Computed values

Q: What does PET-OMAD-S (machine-learned potential) give for LiNaTe (space group P4/nmm, no. 129)?
A: The unit cell volume (6 atoms) is 146.6 Å³.

Q: What does DFT-HSE06 give for Cd2Sn2As3Sb (space group C2)?
A: The cell volume is 477.1 Å³ and the number of formula units Z is 2.

Task: estimate the DFT-HSE06 result for NiAu4Ag (space group P4/mmm).
Answer: cell volume V (Z = 1) 98.09 Å³ and volume per atom 16.35 Å³

Q: What does DFT-r2SCAN give for MgOsGe2 (space group P42/mnm)?
A: The unit cell volume (16 atoms) is 284.6 Å³.

Task: estimate the DFT-r2SCAN result for TiV2 (space group Fd-3m).
Answer: cell volume (24 atoms) 355.6 Å³

Task: estimate the DFT-r2SCAN result for Ru2BaO6 (space group P-31m, no. 162).
Answer: volume of the conventional unit cell (Z = 1) 134.5 Å³ and volume per atom 14.94 Å³

Task: estimate the DFT-r2SCAN result for YNi2B2C (space group I4/mmm).
Answer: unit-cell volume 128.8 Å³, number of atoms in the cell 12 and volume per atom 10.74 Å³

Task: estimate the DFT (LDA) result for Al2CuRh (space group P6_3mc, no. 186).
Answer: volume of the unit cell 111.0 Å³ and number of formula units Z 2

Q: What does EAM (force field) give for W8MoTa (space group P-1, no. 2)?
A: The volume of the unit cell (10 atoms) is 160.3 Å³.

Task: estimate the DFT-r2SCAN result for PtNiSc2 (space group Fm-3m, no. 225).
Answer: unit-cell volume (16 atoms) 267.5 Å³

Q: What does DFT-r2SCAN give for CaMnSb2 (space group P4/nmm)?
A: The volume of the conventional unit cell is 209.4 Å³ and the number of atoms in the cell is 8.

Task: estimate the optB86b-vdW result for GaPd2 (space group Pnma, no. 62).
Answer: cell volume 176.2 Å³ and number of formula units Z 4

Q: What does MACE-MPA-0 (machine-learned potential) give for PbNb2O6 (space group R3)?
A: The unit cell volume (hexagonal axes) is 1177 Å³ and the number of atoms in the cell is 81.

Q: What does DFT-PBEsol give for Fr3HCl2 (space group P-3m1, no. 164)?
A: The unit cell volume is 240.5 Å³ and the number of atoms in the cell is 6.

Q: What does DFT-r2SCAN give for NbTiSi2 (space group Immm, no. 71)?
A: The volume of the unit cell (Z = 2) is 121.1 Å³.

Task: estimate the r2SCAN+rVV10 result for BiSnCdAuSr2 (space group P3m1, no. 156).
Answer: unit-cell volume (6 atoms) 170.0 Å³

Task: estimate the DFT-r2SCAN result for Mg2Zr3 (space group I4/mmm).
Answer: volume of the unit cell (10 atoms) 229.3 Å³ and volume per atom 22.93 Å³

Task: estimate the DFT-r2SCAN result for Rh3Ru3Ge8 (space group I-4, no. 82).
Answer: volume of the unit cell 441.8 Å³ and number of formula units Z 2

Q: What does DFT-PBEsol give for Rb2K3NaO2Te (space group Pmm2)?
A: The unit cell volume (9 atoms) is 290.1 Å³.

Q: What does DFT-PBEsol give for CdSiN2 (space group I-42d, no. 122)?
A: The cell volume V is 188.2 Å³ and the number of formula units Z is 4.

Task: estimate the DFT-r2SCAN result for CaSrK2F6 (space group P2_1/c, no. 14).
Answer: unit-cell volume 354.0 Å³ and number of atoms in the cell 20

Q: What does MACE-MPA-0+D3(BJ) (machine-learned potential) give for calcium molybdate (space group P4/nbm, no. 125)?
A: The unit cell volume (Z = 2) is 156.7 Å³ and the volume per atom is 13.06 Å³.

Q: What does DFT-PBEsol give for InAlP2 (space group P-4m2)?
A: The cell volume is 90.93 Å³ and the number of formula units Z is 1.

Q: What does DFT-r2SCAN give for Pb6S5Se (space group C2/m, no. 12)?
A: The volume of the unit cell (Z = 2) is 651.1 Å³.

Q: What does PET-OMAD-S (machine-learned potential) give for In2Ga3AlP6 (space group Cm)?
A: The volume of the unit cell (24 atoms) is 524.2 Å³.

Task: estimate the DFT-PBEsol result for L11 NiCu (space group R-3m).
Answer: unit cell volume (hexagonal axes, Z = 3) 64.62 Å³

Task: estimate the r2SCAN+rVV10 result for RbKSnI6 (space group I-4).
Answer: cell volume (Z = 2) 742.5 Å³

Q: What does DFT-r2SCAN give for AuNb6Zr (space group Amm2, no. 38)?
A: The conventional cell volume is 294.2 Å³ and the number of atoms in the cell is 16.

Task: estimate the DFT-r2SCAN result for WCo2 (space group Fd-3m) (remark: doubtful).
Answer: volume of the conventional unit cell (24 atoms) 294.7 Å³

Task: estimate the DFT-PBEsol result for RbSb2 (space group Fd-3m, no. 227).
Answer: cell volume V 777.5 Å³ and number of formula units Z 8

Q: What does PET-OMat-S (machine-learned potential) give for GaSc2N3 (space group P-3m1, no. 164)?
A: The cell volume is 65.75 Å³, the number of formula units Z is 1 and the volume per atom is 10.96 Å³.

Task: estimate the r2SCAN+rVV10 result for Rb2Ge2Se5 (space group R3, no. 146).
Answer: unit-cell volume (hexagonal axes) 1868 Å³ and number of formula units Z 6